r²SCAN predicts that Cs2LaU3O12 (R-3m) has a magnetisation of 0.031 T and a spin polarisation at Fermi level of -74 %.